{"formula": "Mo5 Nb1 W4", "sg": "P4/mmm, No. 123", "xc": "DFT (r2SCAN)", "C_abs/V of a small sphere in water (400–700 nm) [μm²/μm³]": 10, "C_abs/V of a small sphere in water (700–1350 nm) [μm²/μm³]": 4.1}